Calculations on monoclinic RbNiTc2O8 (space group C2/m) with r2SCAN+U yield a unit-cell volume (Z = 2) of 404.6 Å³. With PBE+D3, we obtain for BiSb3Te6 (space group R3m) a cell volume (hexagonal axes) of 1004 Å³ and a number of atoms in the cell of 30. Calculations on Ga2NP (space group P3m1) with DFT-PBEsol yield a cell volume (4 atoms) of 62.06 Å³. With Stillinger-Weber (force field), we obtain for Cd4Te2SeS (space group P-42m) a cell volume (8 atoms) of 239.5 Å³. Calculations on tetragonal Li4SiO4 (space group I-42m) with DFT (r2SCAN) yield a volume of the unit cell (18 atoms) of 165.2 Å³. With DFT (LDA), we obtain for rhombohedral Ti3Te4 (space group R-3m) a volume of the unit cell (hexagonal axes) of 503.1 Å³ and a number of atoms in the cell of 21. Calculations on monoclinic Rb2Co2O5 (space group C2/m) with r2SCAN+rVV10 yield a unit cell volume of 273.1 Å³, a number of atoms in the cell of 18 and a volume per atom of 15.17 Å³. Calculations on tetragonal Cs2PbSnCl6 (space group P4/mmm) with PET-OMAD-S (machine-learned potential) yield a cell volume V (Z = 1) of 344.7 Å³ and a volume per atom of 34.47 Å³.